At the r²SCAN level, the 193Ir Mössbauer spectrum of monoclinic Cs<sub>2</sub>IrO<sub>12</sub>Pa<sub>3</sub> (C2/m, no. 12) shows an Ir Mössbauer isomer shift with respect to iridium metal of 1.69 mm/s.
According to r²SCAN, the 193Ir Mössbauer spectrum of Ba2IrPd3Sn4 (P-4m2) has an Ir Mössbauer isomer shift with respect to iridium metal of -0.10 mm/s.
According to r²SCAN, the 193Ir Mössbauer spectrum of Hf2Ni3IrSi4 (P-4m2) has an Ir Mössbauer isomer shift with respect to iridium metal of 0.48 mm/s.
At the r²SCAN level, the 193Ir Mössbauer spectrum of orthorhombic IrPd<sub>2</sub>Zn<sub>8</sub> (Immm, no. 71) shows an Ir Mössbauer isomer shift with respect to iridium metal of -0.57 mm/s.
According to r²SCAN, the 193Ir Mössbauer spectrum of TaIrCuAl (F-43m) has an Ir Mössbauer isomer shift with respect to iridium metal of 1.41 mm/s and an electric quadrupole splitting at the iridium nucleus of 0.00 mm/s.
According to r²SCAN, the 193Ir Mössbauer spectrum of tetragonal Ca<sub>2</sub>IrP<sub>4</sub>Rh<sub>3</sub> (P-4m2, no. 115) has an Ir Mössbauer isomer shift with respect to iridium metal of -0.68 mm/s.